Within MACE-MPA-0 (machine-learned potential), TiCoCu2 (No. 99) is found to have a unit-cell volume (Z = 1) of 50.71 Å³ and a volume per atom of 12.68 Å³.